crystal, space group, case, method, result
BeCMg2, R3m, spin-orbit: if heavy, "phonons alone in r2SCAN, at 300 K", "electron-phonon resistivity ρ_e-ph at T = 300 K 21.90 uOhm cm; electron MFP at 300 K (r²SCAN, incl. SOC correction if any) 23.7 nm"
FeV, Fd-3m, -, "phonons alone in PBEsol, with the spins held in order, at 300 K", electron-phonon resistivity ρ_e-ph at T = 300 K 16.89 uOhm cm; mean free path of conduction electrons at 300 K limited by lattice vibrations alone 8.4 nm